Simulation summary

We ran HSE on rhombohedral CuAu3S2 in No. 166 and found that its calculated Eg (direct) is 2.70 eV and its calculated E_gap with SO coupling is 2.26 eV.